PBEsol gives PNO (P3$_{2}$, #145) a lowest optical phonon frequency at Γ (imaginary shown as negative) of 155.3 cm-1, a κ$_{l}$,avg (300 K) of 13.00 W m-1 K-1, an in-plane (⊥ c) lattice thermal conductivity at 300 K of 9.621 W m-1 K-1, a phonon thermal conductivity along the c-axis at 300 K of 19.77 W m-1 K-1 and a lattice thermal conductivity (κ$_{xx}$ + κ$_{yy}$ + κ$_{zz}$)/3 at 300 K with one isotope per element of 13.01 W m-1 K-1.
HSE06 gives mercury(II) tungstate (I4$_{1}$/a, #88) a lowest optical phonon frequency at Γ (imaginary shown as negative) of 67.16 cm-1.
PBEsol predicts that NbMo2RuN4 (P3m1) has a lowest optical phonon frequency at Γ (imaginary shown as negative) of 94.65 cm-1, a phonon-limited in-plane resistivity ρ$_{ab}$ at 300 K of 40.85 μΩ cm, a c-axis resistivity due to electron-phonon scattering at 300 K of 210.7 μΩ cm, an electron-phonon mass enhancement parameter λ of 1.004 and an electron mean free path at 300 K of 2.124 nm.
PBEsol predicts that SrPdAs (P63/mmc) (on the lattice of SrPdP) has a lowest optical phonon frequency at Γ (imaginary shown as negative) of 58.47 cm-1.
r2SCAN predicts that Sn$_{3}$NO$_{4}$F$_{3}$ (R3, #146) has a lowest optical phonon frequency at Γ (imaginary shown as negative) of 47.48 cm-1.
SevenNet-l3i5 (machine-learned potential) predicts that PbRhF$_{6}$ (R$\bar{3}$, #148) has a lowest optical phonon frequency at Γ (imaginary shown as negative) of 88.29 cm-1.
PBEsol predicts that AgCuTl$_{2}$S$_{4}$ (I$\bar{4}$2m, #121) (+3.6% isotropic strain within the (001) plane) has a lowest optical phonon frequency at Γ (imaginary shown as negative) of 44.72 cm-1.
r2SCAN gives La$_{5}$YIn$_{2}$N$_{2}$ (I4/mmm, #139) a lowest optical phonon frequency at Γ (imaginary shown as negative) of 40.04 cm-1.
rVV10 predicts that C26H16Se2 (P2/c) has a lowest optical phonon frequency at Γ (imaginary shown as negative) of 17.04 cm-1.
PET-OMAD-S (machine-learned potential) predicts that BaCu4As2 (Cmmm) (at 5 GPa) has a lowest optical phonon frequency at Γ (imaginary shown as negative) of 33.47 cm-1.
PBEsol predicts that In$_{2}$Sn (C2/m, #12) has a lowest optical phonon frequency at Γ (imaginary shown as negative) of 45.30 cm-1.
r2SCAN predicts that MgZn2PBr3 (Pm) has a lowest optical phonon frequency at Γ (imaginary shown as negative) of 44.32 cm-1, a mean electronic dielectric constant ε$_{∞}$ of 4.199 and a polarization-averaged long-wavelength refractive index of 2.049.
HSE06 predicts that CrRh (Pmma, #51) has a lowest optical phonon frequency at Γ (imaginary shown as negative) of -230.7 cm-1.
MACE-MPA-0 (machine-learned potential) gives YScSi (P4/nmm, #129) a lowest optical phonon frequency at Γ (imaginary shown as negative) of 101.9 cm-1.
rVV10 predicts that SO2 (Aea2) has a lowest optical phonon frequency at Γ (imaginary shown as negative) of 71.57 cm-1.
PBEsol gives TlSiP (R3m, #160) a lowest optical phonon frequency at Γ (imaginary shown as negative) of 29.57 cm-1.